Simulation summary

We ran r2SCAN meta-GGA on tetragonal Fe<sub>2</sub>CoNi<sub>9</sub> (space group P4/mmm, no. 123) and found that its compression modulus is 211 GPa. We ran r2SCAN meta-GGA on orthorhombic Ti<sub>5</sub>B<sub>9</sub>C (space group Amm2, no. 38) and found that its compression modulus is 266 GPa. When tetragonal Ba<sub>5</sub>Sb<sub>2</sub>O<sub>2</sub> (space group P4/mmm, no. 123) is calculated with r2SCAN+rVV10, the compression modulus is 42 GPa. When trigonal BaSrTe<sub>2</sub>O<sub>8</sub> (space group P-3m1, no. 164) is calculated with SevenNet-0 (machine-learned potential), the compression modulus is 39 GPa. When rhombohedral MgCdZnO<sub>3</sub> (space group R3m, no. 160) is calculated with SevenNet-l3i5+D3(BJ) (machine-learned potential), the compression modulus is 116 GPa. We ran r2SCAN meta-GGA on hexagonal Nb<sub>3</sub>AsTe<sub>3</sub> (space group P6<sub>3</sub>/m, no. 176) and found that its compression modulus is 72 GPa. We ran PET-MAD-S 1.6+D3(BJ) (machine-learned potential) on Ag3NbSe4 (space group P-43m) and found that its compression modulus is 20 GPa. We ran r2SCAN meta-GGA on monoclinic Ca<sub>3</sub>Zn<sub>3</sub>Al (space group C2/m, no. 12) and found that its compression modulus is 42 GPa.